Simulation summary

formula	symmetry	method	result
GaAl2PAs2	Imm2, No. 44	MACE-MPA-0+D3(BJ) (machine-learned potential)	cell volume V (Z = 2) 262.8 Å³
Ag2Zn5Ga5	C2/m, No. 12	r2SCAN	cell volume V 401.5 Å³; number of atoms in the cell 24; volume per atom 16.73 Å³
Na15Ba12AgAs16	Cm, No. 8	r2SCAN+rVV10	cell volume V (88 atoms) 2402 Å³
MgNi2Sn2	Pmmn, No. 59	r2SCAN	cell volume V 171.9 Å³; number of atoms in the cell 10; volume per atom 17.19 Å³